DFT results

| formula | symmetry | case | theory | formation energy [eV] |
|---|---|---|---|---|
| cubic intermetallic YScAuAg | F-43m | neutral Sc_Au, 32-atom host supercell, chemical potentials taken from the elemental phases | DFT (PBEsol) | 2.24 |